Calculated properties

At the r²SCAN level, CoIn5 (I4/mcm) shows an average volume of cobalt atoms by Bader partitioning of 15.9 Å3 and an average volume of indium atoms by Bader partitioning of 23.4 Å3.

According to r2SCAN+rVV10, C22H36N2O8S2 (P-1) has a H–N nearest-neighbor distance of 1.03 Å, a C–H nearest-neighbor distance of 1.08 Å, a C–C nearest-neighbor distance of 1.38 Å, a C–O nearest-neighbor distance of 1.42 Å and an O–S nearest-neighbor distance of 1.46 Å.

According to r²SCAN, BaIrTe$_3$ (C2/c, #15) has a crystallographic density D$_x$ of 6.92 g/cm3, an energy relative to competing phases of 182 meV/atom, a cohesive energy of 4.07 eV per atom and a DOS at E$_F$ of 0.14 per eV per atom.

According to r2SCAN + SOC, hole carriers in Li$_2$BeSiO$_4$ (Pc, #7) has a Seebeck coefficient α for a doping density of 1e+18/cm³ at 600 K of 798 μV K⁻¹, a Seebeck coefficient α for a doping density of 1e+19/cm³ at 600 K of 599 μV K⁻¹, a Seebeck coefficient α for a doping density of 1e+20/cm³ at 600 K of 402 μV K⁻¹ and a Seebeck coefficient α for a doping density of 1e+21/cm³ at 600 K of 216 μV K⁻¹.

According to r²SCAN, AcPdTeO$_6$ (P$\bar{3}$1c, #163) has an E$_f$ of -1.75 eV per atom.

At the r²SCAN level, Sc$_2$Ni$_{17}$C$_3$ (R$\bar{3}$m, #166) shows an orbital-resolved DOS at E$_F$ for Sc 3d (eV⁻¹ per Sc atom) of 0.37, an orbital-resolved DOS at E$_F$ for Ni 3d (eV⁻¹ per Ni atom) of 0.82 and an orbital-resolved DOS at E$_F$ for C 2p (eV⁻¹ per C atom) of 0.29.

At the r2SCAN+rVV10 level, amorphous Si65H19N16 at 2.004 g/cm³ (remark: a learned potential made the glass) shows a c$_v$ (harmonic, 500 K) of 0.978 J/g·K and a c$_v$ (harmonic, 600 K) of 1.02 J/g·K.

At the r²SCAN level, orthorhombic Pb$_2$Sb$_2$O$_7$ (Ima2, #46) shows a highest phonon frequency ω$_{max}$ of 771 cm-1, a frequency of the uppermost LO branch as q → 0 of 758 cm-1, an average phonon frequency of 317 cm-1, a Debye temperature from the mean phonon frequency of 609 K, a widest gap in the phonon density of states of 29 cm-1 and a zero-point energy correction of 59.0 meV/atom.

At the r²SCAN level, Mg$_8$AuZn$_2$ (C2/m, #12) shows a bare Drude plasma energy of 6.23 eV, a lowest principal unscreened plasma frequency of 6.00 eV, a lowest plasmon excitation energy of 11.02 eV, a localized surface plasmon resonance quality factor −ε$_1$/ε$_2$ at 633 nm of 1.3, an opaque-surface solar absorptance α$_{sol}$ of 20 % and a T$_{vis}$ of a 10 nm film of 17 %.

At the r2SCAN + SOC level, Na$_3$HF$_2$ (Immm, #71) shows a r2SCAN+SOC band gap of 5.15 eV.

According to r2SCAN+rVV10, C$_8$H$_8$Cl$_2$CoN$_4$ (I4$_1$22, #98) has a Pugh ratio (K/G) of 1.82, a speed of sound (longitudinal) of 4.51 km/s, a v$_t$ of 2.54 km/s, a mean sound speed of 2.82 km/s, a Debye temperature of 374 K and a glass limit of κ$_{lat}$ of 1.1 W/m·K.

At the r2SCAN+rVV10 shifted to the HSE06 gap level, 2H-VS$_2$ (P6$_3$/mmc, #194) shows a long-wavelength refractive index of 3.86, an electronic part of the relative permittivity (ε$_{el}$) of 14.9, a RI at 589 nm of 4.01, an optical birefringence (λ → ∞) of 0.695, a birefringence at a wavelength of 589 nm of 0.205 and a direct absorption onset at α = 1 μm⁻¹ of 0.88 eV.

According to r2SCAN+rVV10, C$_{11}$H$_{10}$O$_3$ (P2$_1$, #4) has an electron m* at 21° relative to the a axis of 4.5 m_0, a m$_e$* along b of 5.9 m_0 and an electron effective mass along a direction 7° from [101] of 21 m_0.

At the r²SCAN level, BaThWN$_4$ (P2$_1$/m, #11) shows a cell volume per atom of 19.1 A^3/atom.

At the r2SCAN with HSE06 band edges level, Li2Ti6O13 (C2/m) (remark: only lower bounds) shows a p-type pinning energy E$_{pin}$(p) − E$_{VBM}$ of 2.03 eV and an n-type pinning energy below the conduction band minimum of 0.33 eV.

At the PET-OMAD-S (machine-learned potential) level, AuZn$_5$ (P$\bar{6}$2m, #189) (at 10 gigapascals) shows a lowest optical phonon frequency at Γ (imaginary shown as negative) of 101.6 cm-1.